Within r²SCAN, a neutral rhodium-site vacancy in RhIn2 (space group P4/mmm) (Rh-rich regime) is found to have a unrelaxed formation energy of 1.43 eV and a change of net moment of 0.0 μB.
A neutral oxygen-site vacancy in γ-Y2Si2O7 (space group P21/c) (lattice site 2a (0 0 0), μ_O at the O-rich limit) was studied in r²SCAN, where its unrelaxed formation energy equals 6.73 eV and its change of net moment equals 0.0 μB.